formula  space group  case  functional  remark  result
trigonal Sc2NaI6  P-31c  -  r2SCAN+rVV10  -  energy above the convex hull 0.0 meV/atom; cohesive energy (E_coh) 3.45 eV atom⁻¹; theoretical density 4.40 g/cm^3; formation energy per atom including spin-orbit coupling -1.401 eV atom⁻¹
monoclinic PtSnS2Te2  P2/m  -  rVV10  doubtful: it relaxed to a cell whose proportions differ from the given one's by over 8%  formation energy -0.36 eV atom⁻¹
Heusler Pd2HfSn  Fm-3m  -  r²SCAN  -  per-atom electron population of the occupied Sn(5p) states 3.0; mean energy of the filled tin 5p states measured from the Fermi level -3.77 eV
La6SbAs2P3  C2/m  -  r2SCAN+rVV10  -  ε″ (interband, 0.5 eV) 9.3; ε″ (interband, 0.75 eV) 11; ε″ (interband, 1 eV) 9.9; ε″ (interband, 1.25 eV) 9.1; ε″ (interband, 1.5 eV) 8.7; ε″ (interband, 2 eV) 8.1
rhombohedral Ga5In2P6Sb  R3m  -  MS0  -  computed band-gap energy 0.26 eV
full-Heusler SnNi2Lu  -  (100)-oriented surface, terminated by 2 Ni, with LuSn beneath and, on the other side, LuSn-terminated, with 2 Ni beneath  r²SCAN  -  mean surface excess energy per unit area 1.65 J/m^2; isotropic part of the mean tensile surface stress 1.4 N/m
orthorhombic PNF2  Cmc21  V_{N} center  DD-RSH-CAM  -  (0/+) level relative to the valence band maximum 5.37 eV; (0/+) level's depth below the conduction band minimum 5.27 eV; (-/0) level relative to the valence band maximum 5.78 eV; (-/0) level's depth below the conduction band minimum 4.86 eV
tetragonal TiCa3O5  P4/nmm  -  r²SCAN  -  theoretical density 3.09 g/cm^3; formation energy with respect to competing phases 60 meV/atom; cohesive energy (E_coh) 6.08 eV atom⁻¹
triclinic Al2Si2S3O3  P1  -  r²SCAN  -  lowest zone-centre optic mode frequency (negative when imaginary) 179.8 1/cm; mean clamped-ion dielectric constant 4.881; long-wavelength index of refraction (isotropic average) 2.209
orthorhombic Cu2MgCa6  Immm  -  r²SCAN  -  DOS(EF) 0.92 per eV per atom
ScNi4Au  F-43m  -  r²SCAN  -  formation energy -0.38 eV atom⁻¹
tetragonal Mo2W5Nb  I4/mmm  -  GGA-PBEsol  -  lowest zone-centre optic mode frequency (negative when imaginary) 117.3 1/cm; phonon-limited in-plane resistivity ρab at 300 K 4.369 μΩ·cm; phonon-induced electrical resistivity in the c direction at 300 K 4.404 μΩ·cm; EPC constant λ 0.246; mean free path le of conduction electrons at 300 K 20.59 nm
V2CAs MAX phase  -  -  r²SCAN  -  L* 78; CIE a* -1; CIELAB yellow-blue coordinate b* 15; C*ab 15
tetragonal Cu4Sr2Sb3As  P-4m2  -  r²SCAN  -  reflection dip wavelength λ_dip 620 nm; reflectivity at the dip 30 %
tetragonal SnCoAu2S4  I-42m  -  GGA-PBEsol  -  formation energy -0.13 eV atom⁻¹
SrCo2Al9  I41/amd  -  r²SCAN  -  abs(CQ) for Co 12.0 MHz; highest ν_NQR(Co) 2.57 MHz
orthorhombic Al8Rh2Mo  Immm  -  r²SCAN  -  logarithmic volume derivative of the magnetic moment 0.78; bulk modulus under hydrostatic loading 147 GPa
Ra3In2MoO9  P-3m1  -  HSE06  -  computed minimum vertical gap between the valence and conduction bands 3.10 eV; computed fundamental gap including spin–orbit effects 2.92 eV; computed spin-orbit-corrected direct band-gap energy 3.01 eV
monoclinic V2S9  C2/c  -  HSE06  -  computed band-gap energy 2.24 eV
monoclinic V6Sr8O19  C2/m  (021)-oriented surface  r²SCAN  -  surface energy per unit area 1.04 J/m^2
orthorhombic ZnCd2Te2Se  Cmc21  H_{i} center  r2SCAN+rVV10 with HSE06 band edges  -  (-/+) level relative to the valence band maximum 1.03 eV; (-/+) level's depth below the conduction band minimum 0.72 eV
trigonal potassium scandium molybdate  P-3m1  -  HSE06  -  optical dielectric constant 2.97; index of refraction 1.72; birefringence δ 0.062; sub-bandgap reflectance 0.071; αe 19.7 Å³ per formula unit
Cu2SiSe2S  Cmc21  (100) surface, ending in Se over Cu  r²SCAN  -  surface energy per unit area 0.17 J/m^2
Rb2SnTe2S  P-1  -  r2SCAN+rVV10  -  energy above the convex hull 17 meV/atom; cohesive energy (E_coh) 3.12 eV atom⁻¹; theoretical density 4.01 g/cm^3; formation energy per atom including spin-orbit coupling -0.918 eV atom⁻¹